Simulation summary

Rb2EuMgBi2 [P-4m2] was studied in r2SCAN+U, where its mean spins with what they induce (Eu) equals 6.98 μB. Within DFT (r2SCAN), tetragonal Zr2Fe2Co2GaAl [#115] (remark: The state that began with all its spins parallel has lost its moments, and lies 48 meV per spin above this order in r2SCAN, which is far less than parallel spins do in the model. So its spins don't follow the model, and none of these values can be relied on) is found to have a mean spins with what they induce (Fe) of 1.88 μB and a mean spins with what they induce (Co) of 0.79 μB.